rev-vdW-DF2 predicts that TiRu₇ intermetallic (space group No. 35) has a calculated E_gap of 0.00 eV.